DFT results

Tm2O2Se (P-3m1), temperature: 300, carriers: holes, doping: 19 by AMSET in r²SCAN with spin-orbit coupling → p-type Seebeck coefficient S (10¹⁹ cm⁻³, 300 K, AMSET) 257 uV/K
KNaNb2N4 (No. 82), temperature: 300, bands: hse06, carriers: holes, doping: 19 by AMSET (r²SCAN's bands fitted to HSE06's, with spin-orbit coupling) → p-type Seebeck coefficient S (10¹⁹ cm⁻³, 300 K, AMSET) 385 uV/K, (S²σ)_max for hole doping (AMSET, T = 300 K) 15.5 μW/(cm K²), ZT_max (p-type, T = 300 K, κph assumed) 0.32
LiRhSeS (No. 156), temperature: 300, bands: hse06, carriers: holes, doping: 19 by AMSET without the carriers' screening of phonons (r²SCAN's bands fitted to HSE06's, without spin-orbit coupling) → p-type Seebeck coefficient S (10¹⁹ cm⁻³, 300 K, AMSET) 513 uV/K
TlSmSe2 (No. 166), temperature: 300, carriers: holes, doping: 19 by AMSET in r²SCAN with spin-orbit coupling → p-type Seebeck coefficient S (10¹⁹ cm⁻³, 300 K, AMSET) 150 uV/K